Within r²SCAN, Sn2Pd3Sr (No. 191) is found to have a states at the Fermi level of 0.49 per eV per atom.
Within r²SCAN, ZnPt2Ba2 (No. 71) is found to have a states at the Fermi level of 0.59 per eV per atom.
SnTi4SbN2 (No. 187) was studied in r²SCAN, where its states at the Fermi level equals 0.63 per eV per atom.
Sn4IrNi3La2 (No. 115) was studied in r²SCAN, where its states at the Fermi level equals 0.53 per eV per atom.
MnPd4Te (C2/m) was studied in r²SCAN, where its states at the Fermi level equals 0.37 per eV per atom.
Sc4AuSe3 (No. 13) was studied in r²SCAN, where its states at the Fermi level equals 0.52 per eV per atom.
BiAu4Pd3 (No. 71) was studied in r²SCAN, where its states at the Fermi level equals 0.45 per eV per atom.
VCoRuAl (F-43m) was studied in r²SCAN, where its states at the Fermi level equals 0.50 per eV per atom.
Ir3La (No. 166) was studied in r²SCAN, where its states at the Fermi level equals 0.81 per eV per atom.
AlTi2Si2 (No. 127) was studied in r²SCAN, where its states at the Fermi level equals 0.51 per eV per atom.
Mo5NbTa6 (No. 65) was studied in r²SCAN, where its states at the Fermi level equals 0.84 per eV per atom.
Within r²SCAN, PtMg2Ca8 (No. 12) is found to have a states at the Fermi level of 1.01 per eV per atom.
Ti3Cr2Ga6 (Pmmn) was studied in r²SCAN, where its states at the Fermi level equals 0.67 per eV per atom.
Within r²SCAN, Ga2PdTb (No. 63) is found to have a states at the Fermi level of 0.40 per eV per atom.
ZnIr2Ni5 (No. 42) was studied in r²SCAN, where its states at the Fermi level equals 1.12 per eV per atom.
PtPd2Ca4 (No. 166) was studied in r²SCAN, where its states at the Fermi level equals 0.49 per eV per atom.